Simulation summary

## Na3Mn6Ga2As6Te2 [#164]
r2SCAN meta-GGA results
heat of formation: -0.5 eV per atom

## AgInGe2O6 [#146]
r2SCAN meta-GGA results
heat of formation: -1.4 eV per atom